Compound & Symmetry & Case & Theory & Result \\
\hline
ZrWC2 & R-3m & no spin & DFT (PBE) & density 10.76 g/cm³; cohesive energy 7.98 eV/atom; states at Fermi level 0.29 per eV per atom \\
Pb$_{2}$As & P$\bar{3}$m1 & - & r2SCAN+rVV10 & density 9.37 g/cm³; energy above competing phases 66 meV/atom; cohesive energy 3.11 eV/atom; states at Fermi level 0.46 per eV per atom \\